Calculated properties

Au2Bi3 (P63/mmc) by r2SCAN+rVV10 => shortest Au–Au distance 2.81 Å, NN Au–Bi separation 2.93 Å
Cr3Rh4 (C2/m) by r2SCAN => NN Cr–Rh separation 2.61 Å
NbMnSn4 (P6222) by r2SCAN => NN Nb–Mn separation 2.85 Å, NN Nb–Sn separation 2.85 Å
FeTi3S6 (P-31c) by r2SCAN => NN Ti–S separation 2.42 Å, NN Fe–S separation 2.47 Å
NaPb2NpO6 (P21/c) by r2SCAN => NN Np–O separation 1.91 Å, NN Pb–O separation 2.34 Å, NN Na–O separation 2.39 Å
RbLuSe4 (P4/nbm) by r2SCAN+rVV10 => shortest Se–Se distance 2.40 Å, NN Lu–Se separation 2.92 Å, NN Rb–Se separation 3.51 Å
Tl2FeCl2F2 (C2/m) by r2SCAN+U+rVV10 => NN Fe–F separation 1.95 Å, NN Fe–Cl separation 2.57 Å, NN Tl–F separation 2.62 Å
Rb4Tb3BiS8 (R-3m) by r2SCAN+rVV10 => NN Tb–S separation 2.77 Å, NN Bi–S separation 2.83 Å, NN Rb–S separation 3.27 Å